{"formula": "Sr2Ag3AuAl4", "sg": "P-4m2, #115", "xc": "r2SCAN", "optical reflectivity R at 450 nm [%]": 63, "optical reflectivity R at 550 nm [%]": 71, "optical reflectivity R at 633 nm [%]": 71, "optical reflectivity R at 650 nm [%]": 72}
{"formula": "Ta3Cr8Al", "sg": "P3m1, #156", "xc": "r2SCAN", "optical reflectivity R at 450 nm [%]": 62, "optical reflectivity R at 550 nm [%]": 61, "optical reflectivity R at 633 nm [%]": 60, "optical reflectivity R at 650 nm [%]": 60}
{"formula": "La2Ag3Al", "sg": "Fmmm, #69", "xc": "r2SCAN", "optical reflectivity R at 450 nm [%]": 48, "optical reflectivity R at 550 nm [%]": 60, "optical reflectivity R at 633 nm [%]": 66, "optical reflectivity R at 650 nm [%]": 67}
{"formula": "Dy3Pd2Ga9", "sg": "Immm", "xc": "r2SCAN", "optical reflectivity R at 450 nm [%]": 58, "optical reflectivity R at 550 nm [%]": 61, "optical reflectivity R at 633 nm [%]": 63, "optical reflectivity R at 650 nm [%]": 63}
{"formula": "NbCrRuZn", "sg": "F-43m, #216", "xc": "r2SCAN", "optical reflectivity R at 450 nm [%]": 53, "optical reflectivity R at 550 nm [%]": 50, "optical reflectivity R at 633 nm [%]": 57, "optical reflectivity R at 650 nm [%]": 58}
{"formula": "PdGa8", "sg": "I4/mmm, #139", "xc": "r2SCAN", "optical reflectivity R at 450 nm [%]": 86, "optical reflectivity R at 550 nm [%]": 87, "optical reflectivity R at 633 nm [%]": 87, "optical reflectivity R at 650 nm [%]": 87}
{"formula": "Y4AlS3", "sg": "Cmmm", "xc": "r2SCAN", "optical reflectivity R at 450 nm [%]": 37, "optical reflectivity R at 550 nm [%]": 41, "optical reflectivity R at 633 nm [%]": 46, "optical reflectivity R at 650 nm [%]": 47}
{"formula": "TaNb2O6", "sg": "P42/mnm, #136", "xc": "r2SCAN", "optical reflectivity R at 450 nm [%]": 10, "optical reflectivity R at 550 nm [%]": 29, "optical reflectivity R at 633 nm [%]": 27, "optical reflectivity R at 650 nm [%]": 26}
{"formula": "TiRuIrIn", "sg": "F-43m", "xc": "r2SCAN", "optical reflectivity R at 450 nm [%]": 57, "optical reflectivity R at 550 nm [%]": 50, "optical reflectivity R at 633 nm [%]": 56, "optical reflectivity R at 650 nm [%]": 57}
{"formula": "Ba2La4Sb3N2", "sg": "I4/mmm, #139", "xc": "r2SCAN+rVV10", "optical reflectivity R at 450 nm [%]": 38, "optical reflectivity R at 550 nm [%]": 31, "optical reflectivity R at 633 nm [%]": 30, "optical reflectivity R at 650 nm [%]": 30}
{"formula": "CuInTiSe3", "sg": "P21/m, #11", "xc": "r2SCAN", "optical reflectivity R at 450 nm [%]": 39, "optical reflectivity R at 550 nm [%]": 43, "optical reflectivity R at 633 nm [%]": 43, "optical reflectivity R at 650 nm [%]": 43}
{"formula": "Sr2Ru2BP2", "sg": "C2/m, #12", "xc": "r2SCAN", "optical reflectivity R at 450 nm [%]": 39, "optical reflectivity R at 550 nm [%]": 35, "optical reflectivity R at 633 nm [%]": 36, "optical reflectivity R at 650 nm [%]": 35}
{"formula": "Ca4TiTa3N8", "sg": "R-3m", "xc": "r2SCAN", "optical reflectivity R at 450 nm [%]": 28, "optical reflectivity R at 550 nm [%]": 21, "optical reflectivity R at 633 nm [%]": 19, "optical reflectivity R at 650 nm [%]": 17}
{"formula": "Tm2Al3Si2", "sg": "C2/m, #12", "xc": "r2SCAN", "optical reflectivity R at 450 nm [%]": 58, "optical reflectivity R at 550 nm [%]": 58, "optical reflectivity R at 633 nm [%]": 57, "optical reflectivity R at 650 nm [%]": 57}
{"formula": "TiMoSb4", "sg": "Cm", "xc": "r2SCAN", "optical reflectivity R at 450 nm [%]": 52, "optical reflectivity R at 550 nm [%]": 51, "optical reflectivity R at 633 nm [%]": 51, "optical reflectivity R at 650 nm [%]": 52}
{"formula": "Mg8Ir2Ag", "sg": "C2/m", "xc": "r2SCAN", "optical reflectivity R at 450 nm [%]": 60, "optical reflectivity R at 550 nm [%]": 62, "optical reflectivity R at 633 nm [%]": 60, "optical reflectivity R at 650 nm [%]": 60}
{"formula": "LiPd2Sn", "sg": "Fm-3m", "xc": "r2SCAN", "optical reflectivity R at 450 nm [%]": 35, "optical reflectivity R at 550 nm [%]": 54, "optical reflectivity R at 633 nm [%]": 73, "optical reflectivity R at 650 nm [%]": 76}
{"formula": "AgZn3", "sg": "Imm2, #44", "xc": "r2SCAN", "optical reflectivity R at 450 nm [%]": 75, "optical reflectivity R at 550 nm [%]": 67, "optical reflectivity R at 633 nm [%]": 63, "optical reflectivity R at 650 nm [%]": 62}